Calculated properties

HSE06 predicts that tetragonal CoMg5 [P4/mmm, no. 123] has a unit-cell volume of 115.2 Å³ and a number of formula units Z of 1.
HSE06 predicts that rhombohedral Sc2Bi2BaO7 [R32, no. 155] has a unit-cell volume (hexagonal axes, 36 atoms) of 738.9 Å³.
HSE06 gives tetragonal GePbCSn [P-4m2, no. 115] a unit-cell volume of 183.2 Å³ and a number of formula units Z of 2.
LDA predicts that tetragonal W4Ti [I4/m, no. 87] has a volume of the unit cell (Z = 2) of 152.9 Å³ and a volume per atom of 15.29 Å³.
r2SCAN predicts that monoclinic RuNbTa2Zr2 [C2/m, no. 12] has a unit-cell volume (12 atoms) of 231.4 Å³ and a volume per atom of 19.28 Å³.
PET-OMAD-S (machine-learned potential) predicts that cubic GaLiC [F-43m, no. 216] has a cell volume (12 atoms) of 120.4 Å³.
PET-OMat-S (machine-learned potential) predicts that In3GaSb2N2 [Pm] has a unit cell volume of 185.9 Å³ and a number of formula units Z of 1.
r2SCAN predicts that orthorhombic Cu2Ba3S2F4 [Cmmm, no. 65] has a volume of the unit cell (22 atoms) of 480.3 Å³.
r²SCAN+rVV10 gives orthorhombic LiKRb2Te2 [Ibam, no. 72] a volume of the unit cell (24 atoms) of 913.2 Å³.
r2SCAN predicts that hexagonal GaAuMn [P6_3/mmc, no. 194] has a cell volume V of 98.30 Å³ and a number of formula units Z of 2.
vdW-DF-C09 gives monoclinic Ga4NAs3 [Cm, no. 8] a conventional cell volume (Z = 2) of 320.3 Å³.
PET-OMAD-S (machine-learned potential) predicts that orthorhombic Nb2CN [Imm2, no. 44] has a volume of the conventional unit cell of 170.8 Å³ and a number of formula units Z of 4.